{"compound": "CN2Ti3", "space_group": "#11", "method": "DFT-LDA", "cell volume V [Å³]": 111.1, "number of formula units Z": 2}
{"compound": "C2NRe6", "space_group": "#189", "method": "DFT (r2SCAN)", "volume of the unit cell (18 atoms) [Å³]": 206.5}
{"compound": "K2PdTe2", "space_group": "#71", "method": "DFT (r2SCAN)", "cell volume V (10 atoms) [Å³]": 328.3}
{"compound": "Chevrel-phase Mo6S8Sn", "method": "DFT (PBEsol)", "volume of the conventional unit cell (hexagonal axes, 45 atoms) [Å³]": 805.4}